Simulation summary

Q: What does Boltzmann equation in r²SCAN give for Cs4B6Bi5Sb6 (R3, #146)?
A: The mean width of the phonons, as a share of their frequency, in r2SCAN at 300 K is 3.9 %.